DFT results

Crystal & Space group & System & Functional & Electronic heat capacity coefficient γ [mJ/(mol K²)] \\
\hline
tetragonal ZrNiSi & I4/mmm & - & PBEsol+DMFT & 6.189 \\
cubic YCo4Ga & F-43m & -1% uniaxial deformation along [001] & PBEsol+DMFT & 85.38 \\
FeB-type titanium monosilicide (TiSi) & Pnma & - & PBEsol+DMFT & 1.334 \\
ZrRuFeSn & F-43m & - & PBEsol+DMFT & 0.896 \\